Calculated properties

Calculations on rhombohedral cesium actinium protactinium sulfide (Cs3Ac3PaS8) (No. 166) with r2SCAN+rVV10 yield a Pa atomic magnetic moment μ(Pa) of 0.92 μB.
When Au on Al2O3 (amorphous) is measured, the Schottky barrier for electrons is 4.1 eV (ALD film on (100) Si, not crystallized, internal photoemission). With r2SCAN+rVV10 with HSE06 band edges, we obtain for Au(111) on Al2O3(01−12) (corundum type) an electron Schottky barrier of 4.73 eV.
With r2SCAN+rVV10, we obtain for triclinic mercury indium telluride (HgIn6Te4) (No. 2) a band center ε_5s − EF of occupied Te states of -11.42 eV, an occupation n_5p per Te atom of 4.3 and a band center ε_5p − EF of occupied Te states of -3.05 eV.
Calculations on CrTa2O5N (P21) with r2SCAN+U yield a shortest Ta–N bond length of 1.90 Å, a shortest Ta–O bond length of 1.90 Å and a shortest Cr–N bond length of 1.99 Å.
With r²SCAN, we obtain for an Al_i center in monoclinic palladium boride (Pd5B) (No. 14) an Al–host binding energy for a single guest atom of 0.17 eV, a voltage for inserting one aluminum atom of 0.06 V, a ΔV_rel(Al_i) of 19.2 Å3 and a change in total magnetization of the cell upon insertion of one Al atom of 0.00 μB.
Calculations on cubic ordered Cs0.125K0.875Si (No. 195) with r2SCAN+rVV10 yield an E_f of -0.14 eV per atom.
Calculations on rhombohedral francium sodium aluminum fluoride (Fr2NaAlF6) (No. 166) with r²SCAN yield a principal component of the electric field gradient at the sodium site of -0.22 ×10²¹ V/m², a ηQ(Na) of 0.00, a Na NQCC (absolute value) of 0.548 MHz and a highest pure quadrupole resonance frequency of sodium of 0.274 MHz.
Calculations on scheelite-type CaWO4 (uniaxially strained by +3% along [001], zero transverse strain) with SevenNet-l3i5 (machine-learned potential) yield a ΔE vs. the undeformed cell of 3.738 meV/atom and a uniaxial stress (tension positive) of 2.807 GPa.
With HSE06 with spin–orbit coupling, we obtain for hole carriers in monoclinic Ba7In2Se6F8 (No. 12) a maximum PF/τ at room temperature of 4.2 ×10¹⁰ W/(m K² s), a maximum PF/τ at 600 K of 7.0 ×10¹⁰ W/(m K² s) and a maximum PF/τ at 900 K of 10 ×10¹⁰ W/(m K² s).
With r2SCAN+rVV10 shifted to the HSE06 gap, we obtain for monoclinic potassium cadmium neptunium sulfide (K2CdNpS4) (No. 10) a principal index of refraction at λ = 589 nm with vibration direction 30° from c of 2.23, a real part of the refractive index for E ∥ b at 589 nm of 2.42 and a refractive index at 589 nm in a direction 11° from the a axis of 2.47.
Calculations on InGaSe2 (P3m1) with r2SCAN+D3(BJ) (remark: without LO-TO splitting) yield a highest optical phonon frequency at Γ of 270 cm-1.
Calculations on orthorhombic barium nickel scandium sulfide (BaNiSc2S4) (No. 63) with r²SCAN yield a principal component of the electric field gradient at the barium site of -6.52 ×10²¹ V/m², a ηQ(Ba) of 0.26, a Ba NQCC (absolute value) of 37.2 MHz, a highest pure quadrupole resonance frequency of barium of 18.8 MHz, a principal component of the electric field gradient at the nickel site of 2.84 ×10²¹ V/m² and a ηQ(Ni) of 0.07.
Calculations on orthorhombic yttrium iridium germanide (YIrGe2) (No. 63) with r²SCAN yield a lattice constant a of 4.162 Å, a b of 16.91 Å, a c lattice constant of 4.399 Å, a ρ_calc of 9.148 g cm⁻³, an average distance from each atom to its closest neighbor of 2.584 Å and a min. Y–1NN distance of 3.118 Å.
Calculations on a Cd_Li center in orthorhombic lithium calcium antimonide (LiCaSb) (No. 62) (1-in-8 replacement) with PBEsol (remark: doubtful) yield a total spin magnetic moment of the cell of 0.323 μB and a largest atomic spin magnetic moment of 0.022 μB.
Calculations on the S 2p photoelectron line of tetragonal Cu3AsS4 (No. 121) (reference: 2H-TaS2, in space group 194) with r²SCAN yield a binding energy with respect to EF of 162.25 eV, a core-level shift of 1.44 eV, an initial-state contribution to the core-level shift of 1.45 eV and a final-state contribution to the core-level shift of -0.01 eV.
Calculations on trigonal Al2NP (No. 156) (under 5 GPa pressure) with vdW-DF3-opt1 yield a cell volume per atom of 14.6 Å³ per atom.